| formula | symmetry | case | method | remark | result |
|---|---|---|---|---|---|
| KSbH2Br8 | P-1 | - | r2SCAN+rVV10 | - | energy above the convex hull 19 meV atom⁻¹; cohesive energy (E_coh) 2.34 eV/atom; crystal density 3.70 g/cc; ΔH_f (incl. SOC) -0.649 eV/atom |
| SrCF | C2/m, no. 12 | hole transport | r2SCAN + spin-orbit coupling | The holes are so heavy that they may hop rather than move in bands, which the calculation assumes | thermopower at 900 K for a doping level of 1e+18 cm⁻³ 867 μV K⁻¹; thermopower at 900 K for a doping level of 1e+19 cm⁻³ 669 μV K⁻¹; thermopower at 900 K for a doping level of 1e+20 cm⁻³ 470 μV K⁻¹; thermopower at 900 K for a doping level of 1e+21 cm⁻³ 270 μV K⁻¹ |
| Ba2Cu2SeSF2 | P4mm, no. 99 | - | DFT (r2SCAN) | - | powder d_eff 0.29 pm/V; largest nonlinear optical coefficient d with fundamental and second harmonic polarised in the same direction 0.36 pm/V; Miller δ 0.004 pm/V |
| Sn3Ge | P-4m2 | at 300 K | DFT (r2SCAN) | - | frequency at 50% cumulative lattice thermal conductivity 34 cm^-1; frequency at 90% cumulative lattice thermal conductivity 78 cm^-1 |